First-principles data

orthorhombic Co1 Ge1 Ni1 O4 (space group #74) by r2SCAN+U → field gradient Vzz (Ni) -0.47 ×10²¹ V/m², field gradient's asymmetry (Ni) 0.27, quadrupole coupling size (Ni) 1.83 MHz, highest NQR line (Ni) 0.925 MHz, field gradient Vzz (Co) 11.3 ×10²¹ V/m², field gradient's asymmetry (Co) 0.19
Ca2Cu3Al (space group P63/mmc) by r2SCAN → field gradient Vzz (Ca) 0.85 ×10²¹ V/m², field gradient's asymmetry (Ca) 0.00, quadrupole coupling size (Ca) 0.843 MHz, highest NQR line (Ca) 0.181 MHz, field gradient Vzz (Cu) -2.11 ×10²¹ V/m², field gradient's asymmetry (Cu) 0.82
tetragonal Ag1 Ga2 Mg1 (space group #123) by r2SCAN → field gradient Vzz (Mg) 0.18 ×10²¹ V/m², field gradient's asymmetry (Mg) 0.00, quadrupole coupling size (Mg) 0.871 MHz, highest NQR line (Mg) 0.261 MHz, field gradient Vzz (Ag) -2.93 ×10²¹ V/m², field gradient's asymmetry (Ag) 0.00
FeB2 (space group P63/mmc) by r2SCAN → field gradient Vzz (Fe) -4.84 ×10²¹ V/m², field gradient's asymmetry (Fe) 0.00, field gradient Vzz (B) -0.43 ×10²¹ V/m², field gradient's asymmetry (B) 0.00, quadrupole coupling size (B) 0.418 MHz, highest NQR line (B) 0.209 MHz
RbICl4 (space group I4/mcm) by r2SCAN+rVV10 → field gradient Vzz (Rb) 1.10 ×10²¹ V/m², field gradient's asymmetry (Rb) 0.00, quadrupole coupling size (Rb) 3.55 MHz, highest NQR line (Rb) 1.77 MHz, field gradient Vzz (I) -183 ×10²¹ V/m², field gradient's asymmetry (I) 0.01
tetragonal Ge1 Rh6 Ti1 (space group #123) by r2SCAN → field gradient Vzz (Ti) -1.62 ×10²¹ V/m², field gradient's asymmetry (Ti) 0.00, quadrupole coupling size (Ti) 9.66 MHz, highest NQR line (Ti) 2.07 MHz, field gradient Vzz (Ge) 0.24 ×10²¹ V/m², field gradient's asymmetry (Ge) 0.00
orthorhombic B1 Mg1 Rh2 (space group #51) by r2SCAN → field gradient Vzz (Mg) -0.50 ×10²¹ V/m², field gradient's asymmetry (Mg) 0.78, quadrupole coupling size (Mg) 2.43 MHz, highest NQR line (Mg) 0.666 MHz, field gradient Vzz (B) 0.46 ×10²¹ V/m², field gradient's asymmetry (B) 0.02
KSb(SO4)2 (space group P21/c) by r2SCAN → field gradient Vzz (K) -1.34 ×10²¹ V/m², field gradient's asymmetry (K) 0.76, quadrupole coupling size (K) 1.95 MHz, highest NQR line (K) 1.07 MHz, field gradient Vzz (Sb) -29.5 ×10²¹ V/m², field gradient's asymmetry (Sb) 0.08